Calculated properties

Formula & System & Functional & Remark & Migration barrier (in all three dimensions) [eV] \\
\hline
rock salt MgO & interstitial Ti diffusion, q = +2, unpaired electrons: 2 & HSE06 & In r2SCAN a form with the displaced host atom further from the guest, or the host further rearranged, lies up to 0.2 eV below the lowest compact form; this method missed its lab check & 0.89 \\